At the r²SCAN level, LaAg2Sn2 (I4/mmm, tetragonal) shows a heat of formation of -0.47 eV/atom.
According to r²SCAN+rVV10, an ordered Mg0.2Cd0.8Se(11-20) slab (R3m, rhombohedral) (MgCd4Se5 termination above MgCd4Se5) has a mean in-plane tensile surface stress of 0.3 N/m.
According to r²SCAN, SrScGa (P4/nmm, tetragonal) has a strontium 4d density of states at the Fermi energy per eV per strontium atom of 0.26, a scandium 3d density of states at the Fermi energy per eV per scandium atom of 0.62, a gallium 4s density of states at the Fermi energy per eV per gallium atom of 0.021 and a gallium 4p density of states at the Fermi energy per eV per gallium atom of 0.36.
According to HSE, Rb3AuO (rubidium auride oxide) (P6_3/mmc, hexagonal) has a calculated smallest direct gap of 2.03 eV, a calculated electronic band gap E_g with SOC included of 1.88 eV and a calculated smallest same-k valence-to-conduction gap with SOC of 1.96 eV.
According to r²SCAN, MnCo3Ga2 (Cmmm, orthorhombic) has an intraband plasma frequency of 2.87 eV, a root mean square (RMS) electron velocity on the Fermi surface of 2.87 ×10⁵ m/s, a product of resistivity and mean free path of 19.3 ×10⁻¹⁶ Ω m², a plasma frequency along the direction where it is lowest of 1.28 eV, a plasma frequency along the direction where it is highest of 3.70 eV and a resistivity–mean free path product along the best axis of 12.6 ×10⁻¹⁶ Ω m².
According to r²SCAN, HgZnS2 (Pmc21) has a maximum Pockels coefficient r_max of 6.96 pm/V, a maximum electro-optic figure of merit n³r of 128 pm/V and a maximum electro-optic figure of merit n³r/ε (ε along the field) of 9.07 pm/V.
According to HSE, Ge2SiSe6 (I-42d, tetragonal) has a calculated band gap of 2.54 eV.
According to HSE, Sc2O2S (scandium oxysulfide) (P6_3/mmc, hexagonal) has a net magnetization of 0.00 μB/atom.